Simulation summary

At the DFT (r2SCAN) level, Na2HgF4 (Pbam, no. 55) shows a V/N of 14 A^3/atom. At the r2SCAN+U level, NiCrVO5 (C2/c, no. 15) shows a V/N of 12 A^3/atom. At the DFT (r2SCAN) level, ordered In0.5Al0.5F3 (P21/c, no. 14) shows a V/N of 13 A^3/atom. At the DFT (r2SCAN) level, Na2Ni12As7 (P-6, no. 174) shows a crystal density of 7.54 g cm⁻³, an energy above the convex hull of competing phases of 3 meV/atom, a cohesive energy of the solid of 4.06 eV per atom and an electronic density of states at the Fermi level N(EF) of 0.55 per eV per atom. According to DFT (r2SCAN), BaIn2Ga2 (I4/mmm, no. 139) has a lowest principal value of ρe-ph at room temperature from the r2SCAN functional of 16.32 μΩ-cm, a resistivity ratio of the least conductive to the most conductive direction at the r2SCAN level of 2.43, a r2SCAN electron-phonon resistivity at 77 K in the Ziman approximation of 4.12 μΩ-cm, a temperature coefficient of the phonon-limited resistivity at room temperature in r2SCAN of 0.346 % per K, a Drude transport lifetime τtr at room temperature of 14.9 fs and a r2SCAN plasma frequency of 4.03 eV. According to hybrid DFT (HSE06), LiCuS (P1) has a computed band gap of 2.2 eV. In the lab, LiCuS (phase not stated) shows an optical gap of 2.0 eV (indirect transition assumed, sputtered film, optical transmission and reflection). According to DFT (r2SCAN), Han purple (BaCuSi2O6) (I4/mmm, no. 139) has a magnetization M of 0.0 μB/atom. At the DFT (r2SCAN) level, CsCaRh4Ge4 (P4/mmm, no. 123) shows a magnetization M of 0.0 μB/atom. According to DFT (r2SCAN), HfTiV2Ga2 (Amm2) has a V/N of 16 A^3/atom. According to Boltzmann equation in PET-MAD, on a structure that the potential relaxed and DFT didn't, lanthanum tungsten nitride (Pna21, no. 33) (temperature: 300) has a relative coherence contribution to the lattice thermal conductivity at room temperature (BTE, machine-learned potential) of 16 %, a relative contribution of four-phonon processes to the scattering of heat-carrying modes at room temperature, from the Boltzmann transport equation with a machine-learned potential of 6 % and a Λ50 at room temperature (phonon BTE, MLIP) of 6.0 nm. According to r2SCAN+U, iron(III) fluoride (R3, no. 146) has a largest atom-resolved magnetic moment of 4.08 μ_B. In experiments on FeF3 (pyrochlore, Fd-3m), the ordered moment is 3.32 μB (for Fe, neutron diffraction). According to PET-MAD-S 1.6 (machine-learned potential), Lu2InN3 (P-3m1, no. 164) (remark: without LO-TO splitting) has a top zone-centre optical mode of 583 1/cm. According to DFT (r2SCAN), InPO3 (R32) has a harmonic mean of the directional hole effective masses of 1.084 m_e. At the DFT (r2SCAN) level, beryllium selenide (P42/mnm, no. 136) shows a crystal density of 4.045 g cm⁻³, a ⟨dNN⟩ of 2.215 Å, a lattice constant a of 6.275 Å, a cell parameter along the c axis of 3.669 Å and a mean bond length between the Se site and its 4 nearest neighbours of 2.239 Å. Experimentally, BeSe (sphalerite, F-43m) has a density of 4.315 g/cm³. According to r2SCAN+rVV10, thallium monotelluride (Pm-3m, no. 221) has a minimum principal-axis plasma energy ħω_p,min of 6.08 eV, a solar absorptivity of a planar surface of 30 %, a negative of the ratio of the real to the imaginary part of the permittivity at 532 nm of 0.00, a R at 532 nm of 9 % and a visible light transmission (VLT) at 10 nm film thickness of 87 %. At the DFT-LDA level, an isolated sheet of niobium disulfide (two layers, turned 180°, S over S) shows a density of states within about 0.2 eV of the Fermi energy of 0.835 states/eV per atom.